Task: estimate the r2SCAN+D3(BJ) result for CH4N2S (P21212, orthorhombic) (at 0.5 gigapascals).
Answer: cell length b 7.743 Å, lattice parameter c 5.450 Å, crystal density 1.549 g/cc, mean NN distance 1.140 Å and mean first-shell distance ⟨R⟩ for the S site 1.698 Å